Simulation summary

Calculations on BaLa$_3$In$_2$ (Pm, #6) with r2SCAN yield an atomic volume of 35 Å³ per atom.
Calculations on ScMnSi (Pnma, #62) with r2SCAN yield an atomic volume of 17 Å³ per atom.
Calculations on K$_2$EuO$_3$ (C2/c, #15) with r2SCAN yield an atomic volume of 17 Å³ per atom.
With r²SCAN+rVV10, we obtain for RbZnI$_3$ (Cmc2$_1$, #36) an atomic volume of 41 Å³ per atom.
With SevenNet-l3i5 (machine-learned potential), we obtain for Au6CuSn12 (R-3) an atomic volume of 27 Å³ per atom.
With r2SCAN, we obtain for Zr$_2$Au$_3$Ga (Fmmm, #69) an atomic volume of 18 Å³ per atom.
With PET-MAD-S 1.6 (machine-learned potential), we obtain for La3Tl2Ga (P-3m1) an atomic volume of 30 Å³ per atom.
Calculations on CoTeI (Pmmn, #59) (uniaxially strained by +0.8% along [100]) with r²SCAN+rVV10 yield an atomic volume of 26 Å³ per atom.
With MACE-MPA-0 (machine-learned potential), we obtain for NbMoCo$_4$ (F$\bar{4}$3m, #216) an atomic volume of 12 Å³ per atom.
Calculations on rock-salt AlP (Fm$\bar{3}$m, #225) with r2SCAN yield an atomic volume of 16 Å³ per atom.
Calculations on K$_2$CaPbCl$_6$ (P2$_1$/c, #14) with r²SCAN+rVV10 yield an atomic volume of 29 Å³ per atom.
With PET-OMAD-S (machine-learned potential), we obtain for Pb4SnS3Se2 (I4/mmm) an atomic volume of 26 Å³ per atom.
Calculations on InSb$_3$Se$_2$Te$_4$ (Imm2, #44) with PET-OMat-S (machine-learned potential) yield an atomic volume of 31 Å³ per atom.
With PBEsol, we obtain for Cu$_2$InGaSe$_2$S$_2$ (Fmm2, #42) an atomic volume of 21 Å³ per atom.
With r2SCAN, we obtain for Ni(IO$_3$)$_2$ (P2$_1$, #4) an atomic volume of 15 Å³ per atom.
Calculations on Ba$_3$P (C2/m, #12) with r²SCAN+rVV10 yield an atomic volume of 53 Å³ per atom.
With AM05, we obtain for La$_2$PtAu (R$\bar{3}$m, #166) an atomic volume of 28 Å³ per atom.
With r2SCAN, we obtain for Ti$_2$Nb$_4$C$_3$Sb$_3$ (C2/c, #15) an atomic volume of 16 Å³ per atom.
With HSE06, we obtain for Ti$_2$Al$_3$ (P4/m, #83) an atomic volume of 16 Å³ per atom.
With r²SCAN+rVV10, we obtain for K$_2$Na$_4$Zn$_2$O$_5$ (P4$_2$/mnm, #136) an atomic volume of 16 Å³ per atom.
With r²SCAN+SOC, we obtain for Ga$_2$AlNSb$_2$ (Imm2, #44) an atomic volume of 21 Å³ per atom.
With SevenNet-l3i5 (machine-learned potential), we obtain for SrZrSe$_2$ (P6$_3$/mmc, #194) an atomic volume of 25 Å³ per atom.
Calculations on LaHf2N3 (P-3m1) with r2SCAN yield an atomic volume of 13 Å³ per atom.
Calculations on YMg$_2$Pt (Cmcm, #63) with r2SCAN yield an atomic volume of 22 Å³ per atom.